First-principles data

We ran r2SCAN on orthorhombic TiBi2O5 (space group Cmc21) and found that its vertical energy gap from the conduction band edge to the next band up is 0.64 eV, its smallest energy separation to the next band among states near the valence band maximum is 0.13 eV, its hole effective mass in the lightest direction is 1.15 m₀, its effective hole mass m_h* along the direction of largest mass is 8.24 m₀, its magnitude of the exchange splitting of the valence band edge is 0.00 eV and its energy separation to the next band at the valence band maximum is 0.29 eV.